Calculated properties

We ran LDA on alpha-potassium hydrogen fluoride and found that its unit cell volume (16 atoms) is 193.2 Å³ and its volume per atom is 12.08 Å³.
We ran PBE on YSc₂GaN₄ [R3m] and found that its unit cell volume (hexagonal axes) is 284.2 Å³ and its number of formula units Z is 3.
We ran r2SCAN+rVV10 on LiIn₂AlCl₆ [Fm3̄m] and found that its unit cell volume (40 atoms) is 909.2 Å³.
When Ba6CeO8 [Fm-3m] is calculated with r2SCAN, the unit cell volume (60 atoms) is 1301 Å³.
We ran r2SCAN on Sr₂ThGe₄O₁₂ [P4/nbm] and found that its unit cell volume is 565.8 Å³ and its number of formula units Z is 2.
We ran PBEsol on PbSnTeSe [P2₁/m] and found that its unit cell volume is 237.4 Å³ and its number of atoms in the cell is 8.
We ran r2SCAN on ScPb₂BiO₆ [Fm3̄m] and found that its unit cell volume (Z = 4) is 566.0 Å³.
We ran r2SCAN+rVV10 on SiTeS [P2₁/c] and found that its unit cell volume (Z = 8) is 699.4 Å³ and its volume per atom is 29.14 Å³.
We ran HSE06 on YCo₄Sn [Cmmm] and found that its unit cell volume (12 atoms) is 199.3 Å³.
We ran r2SCAN on Y₃Pa₂Ir₂ [C2] and found that its unit cell volume (Z = 4) is 728.6 Å³.
We ran PBEsol on delta-titanium dihydride [Fm3̄m] and found that its unit cell volume (Z = 4) is 83.80 Å³ and its volume per atom is 6.983 Å³.
We ran PBE+D3(BJ) on CaSe₃ [Pmm2] and found that its unit cell volume is 101.6 Å³ and its number of formula units Z is 1.